Fe2PtNi (P2/m) was studied in GGA-PBE, where its conventional cell volume (4 atoms) equals 51.06 Å³.
Within HSE06 hybrid DFT, BeKB2N3 (Cmcm) is found to have a conventional cell volume of 369.3 Å³ and a number of formula units Z of 4.
Within HSE06 hybrid DFT, Ni4Ti (I4/m) is found to have a conventional cell volume of 112.7 Å³ and a number of formula units Z of 2.
Within r2SCAN meta-GGA, Au3RbCs2 (Immm) is found to have a conventional cell volume of 473.9 Å³, a number of atoms in the cell of 12 and a volume per atom of 39.49 Å³.
Within r2SCAN meta-GGA, Ga3Ru (P42/mnm) is found to have a conventional cell volume of 280.8 Å³, a number of formula units Z of 4 and a volume per atom of 17.55 Å³.
Within PBEsol+D3(BJ), PbHgS2 (R-3m) is found to have a conventional cell volume (hexagonal axes, 12 atoms) of 264.9 Å³.
Within r2SCAN+rVV10, SnHgPbTe3 (R3m) is found to have a conventional cell volume (hexagonal axes, Z = 3) of 612.5 Å³.
Within r2SCAN meta-GGA, Ir13Cu2O30 (Pm) is found to have a conventional cell volume (Z = 1) of 494.1 Å³.
L21 GaMnNi2 was studied in GGA-PBE, where its conventional cell volume (Z = 4) equals 195.8 Å³.
C2N2Te (Cmce) was studied in PET-OMAD-S+D3(BJ) (machine-learned potential), where its conventional cell volume (40 atoms) equals 818.5 Å³.
InYN2 (P4/mmm) was studied in GGA-PBEsol, where its conventional cell volume (4 atoms) equals 54.25 Å³.
Within r2SCAN meta-GGA, LaCoNiP2 (I-4m2) is found to have a conventional cell volume of 161.3 Å³ and a number of atoms in the cell of 10.
Within MACE-MPA-0 (machine-learned potential), Zr2SrBaO6 (P4/mmm) is found to have a conventional cell volume (10 atoms) of 151.0 Å³.
RuMoVTi (F-43m) was studied in GGA-PBEsol, where its conventional cell volume equals 224.4 Å³ and its number of atoms in the cell equals 16.
Within AM05, TiIrGe2 (Pmn21) is found to have a conventional cell volume of 126.5 Å³ and a number of formula units Z of 2.
Within r2SCAN meta-GGA, MgCd3S4 (P-43m) is found to have a conventional cell volume of 197.4 Å³, a number of atoms in the cell of 8 and a volume per atom of 24.67 Å³.